Computed values

Pbcn Rh2S3(001) on P42/mnm MnF2(100)
functional: r2SCAN+rVV10 with HSE06 band edges
valence band offset (film relative to the substrate): 1.51 eV
conduction band offset (film relative to the substrate): -2.16 eV

InGaP₂(112) (P4̄m2) [zincblende (110)]/Si₃Ge(112) (P4̄m2) [diamond structure (110)] interface
functional: r2SCAN+rVV10 with dielectric-dependent hybrid r2SCAN band edges
remark: not checked against measurements
valence band offset (film relative to the substrate): -0.54 eV
conduction band offset (film relative to the substrate): 0.56 eV

aluminum phosphide (110) (F4̄3m)/gallium oxide (011̄2) (R3̄c) interface
functional: r2SCAN+rVV10 with HSE06 band edges
valence band offset (film relative to the substrate): 2.88 eV
conduction band offset (film relative to the substrate): 0.51 eV

aluminum arsenide (110) (F4̄3m)/LiC(101) (Immm) interface
functional: r2SCAN+rVV10 with HSE06 band edges
valence band offset (film relative to the substrate): 2.02 eV
conduction band offset (film relative to the substrate): -0.641 eV